Within optB88-vdW, rock-salt yttrium arsenide is found to have a conventional cell volume of 197.4 Å³, a number of atoms in the cell of 8 and a volume per atom of 24.67 Å³. Ge3SeTe2 (P-3m1) was studied in DFT (PBEsol), where its unit cell volume (Z = 1) equals 144.9 Å³. K2SnGeCl6 (Pm) was studied in DFT (PBEsol), where its unit-cell volume equals 291.0 Å³, its number of formula units Z equals 1 and its volume per atom equals 29.10 Å³. MoGeSi (Fmm2) was studied in PET-OMAD-S (machine-learned potential), where its unit cell volume equals 505.2 Å³ and its number of formula units Z equals 12. Cu2RuWO6 (I4/mmm) was studied in DFT (r2SCAN), where its volume of the unit cell (Z = 2) equals 245.2 Å³. Within SevenNet-l3i5 (machine-learned potential), VB2 (vanadium diboride) (P63/mmc) is found to have a cell volume V (12 atoms) of 101.3 Å³. NbO5Ta3 (Cm) was studied in DFT (r2SCAN), where its unit-cell volume (18 atoms) equals 212.5 Å³. Mg2O6SbY (R3) was studied in rSCAN, where its cell volume (hexagonal axes) equals 347.4 Å³ and its number of atoms in the cell equals 30.